{"formula": "Ba3ThSe5S2", "sg": "Imm2", "case": "P on S's site, in the growth that favours it most", "xc": "r2SCAN+rVV10 with HSE06 band edges", "formation energy with Fermi level in mid gap [eV]": 2.19}
{"formula": "thortveitite-type Sc₂Si₂O₇", "case": "Co substitutional on Sc, under the most favorable growth conditions for the defect", "xc": "r2SCAN with HSE06 band edges", "formation energy with Fermi level in mid gap [eV]": 0.80}
{"formula": "Cs₂CdSn₃Se₈", "sg": "P2₁2₁2₁", "case": "Cd antisite on the Sn site, lattice site 4a (0.23 0.43 0.98), growth environment most favourable for its incorporation", "xc": "r2SCAN+rVV10 with HSE06 band edges", "remark": "further charges may be stable", "formation energy with Fermi level in mid gap [eV]": 1.23}
{"formula": "ordered Cd₀.₅Zn₀.₅Se", "sg": "I4̄2d", "case": "Se self-interstitial, under the most favorable growth conditions for the defect", "xc": "r2SCAN+rVV10 with HSE06 band edges", "formation energy with Fermi level in mid gap [eV]": 1.86}